[r²SCAN+D4] GeH2Cl2 in Cmc21: cell volume V (Z = 4) = 441.8 Å³
[r²SCAN+rVV10] BaCuTeF in P4/nmm: cell volume V (Z = 2) = 180.2 Å³, volume per atom = 22.53 Å³
[DFT (r2SCAN)] cubic spinel cadmium dichromium tetraoxide: cell volume V (56 atoms) = 638.4 Å³
[PET-OMAD-S (machine-learned potential)] Al2Ga3As2P3 in F222: cell volume V = 848.9 Å³, number of formula units Z = 4, volume per atom = 21.22 Å³
[PET-OMAD-S (machine-learned potential)] beta-trigermanium tetranitride: cell volume V = 173.1 Å³, number of atoms in the cell = 14
[DFT (r2SCAN)] CuNi3Mg6 in R32: cell volume V (hexagonal axes) = 934.8 Å³, number of atoms in the cell = 60
[CHGNet 0.3.0+D3(BJ) (machine-learned potential)] C10H24Cu2N4O8 in P-1 (remark: not the ground state): cell volume V (48 atoms) = 394.4 Å³
[PW91] Au in Fm-3m: cell volume V = 73.42 Å³, number of atoms in the cell = 4, volume per atom = 18.35 Å³
[SOGGA] SmBi2O4Cl in P4/mmm: cell volume V = 131.9 Å³, number of formula units Z = 1, volume per atom = 16.49 Å³
[DFT (PBEsol)] B2 AlSc: cell volume V (Z = 1) = 37.41 Å³, volume per atom = 18.71 Å³
[PET-MAD-S 1.6 (machine-learned potential)] Ca3SrTe3S in Amm2: cell volume V = 499.4 Å³, number of formula units Z = 2
[rMS-RPBEl] PtZrY in P4/nmm: cell volume V (6 atoms) = 146.1 Å³, volume per atom = 24.35 Å³
[DFT (PBE)] w-indium mononitride: cell volume V = 66.09 Å³, number of atoms in the cell = 4
[DFT (PBEsol)] BiCu4As3S4 in Pm: cell volume V = 240.0 Å³, number of formula units Z = 1
[r²SCAN+rVV10] aluminium orthophosphate in I-4: cell volume V = 176.9 Å³, number of atoms in the cell = 12
[hybrid DFT (HSE06)] Zr3Sr4O10 in I4/mmm: cell volume V = 499.6 Å³, number of atoms in the cell = 34, volume per atom = 14.69 Å³
[r²SCANh] Y18Cu6SnSi5S42 in R3: cell volume V (hexagonal axes, Z = 3) = 4376 Å³
[rVV10] Bi2SbGaTe6 in R3m: cell volume V (hexagonal axes, Z = 3) = 1010 Å³
[DFT-LDA] CuRuTi4 in P4/mmm: cell volume V (Z = 1) = 86.56 Å³
[r²SCAN+rVV10] RbTlBr2 in Fm-3m: cell volume V = 514.6 Å³, number of atoms in the cell = 16, volume per atom = 32.16 Å³
[DFT (r2SCAN)] AlSc5N6 in C2/m: cell volume V (24 atoms) = 261.7 Å³
[DFT (r2SCAN)] AuCsO2 in I-42d: cell volume V = 848.6 Å³, number of atoms in the cell = 32, volume per atom = 26.52 Å³
[DFT (PBE)] Sc3GaN4 in Pm: cell volume V = 104.7 Å³, number of atoms in the cell = 8, volume per atom = 13.09 Å³
[DFT (PBEsol)] CuMn3As2 in P4mm: cell volume V = 79.67 Å³, number of formula units Z = 1